In2 N4 Sr3 in C2/c, No. 15
functional: hybrid DFT (HSE06)
calculated band gap: 1.76 eV

tetragonal ZnGeAs2(100)/cubic ZnSe(100) interface, coincidence cell 2
functional: r2SCAN+rVV10 with HSE06 band edges
remark: not checked against measurements
valence band offset E_v(film) − E_v(substrate): 1.33 eV
conduction band offset E_c(film) − E_c(substrate): 0.01 eV

Sr-åkermanite (strontium magnesium disilicate) in P-421m, No. 113, p-type conduction
functional: r2SCAN + SOC
thermoelectric power at 300 K and a carrier density of 1e+18 cm⁻³: 759 μV K⁻¹
thermoelectric power at 300 K and a carrier density of 1e+19 cm⁻³: 561 μV K⁻¹
thermoelectric power at 300 K and a carrier density of 1e+20 cm⁻³: 364 μV K⁻¹
thermoelectric power at 300 K and a carrier density of 1e+21 cm⁻³: 171 μV K⁻¹

Al2 Br8 Ti1 in C2/c, No. 15
functional: r2SCAN+U+rVV10
net magnetization: 0.00 μ_B/atom